DFT results

crystal  symmetry  theory  remark  linear electrooptic coefficient r22 (electronic only) [pm/V]  linear electrooptic coefficient r43 (electronic only) [pm/V]  linear electrooptic coefficient r12 (electronic only) [pm/V]  linear electrooptic coefficient r32 (electronic only) [pm/V]  linear electrooptic coefficient r61 (electronic only) [pm/V]  linear electrooptic coefficient r41 (electronic only) [pm/V]
CsVO₂(SeO₃)  #4  r2SCAN  signs depend on the cell's orientation  1.96  0.49  0.98  0.47  0.97  -0.92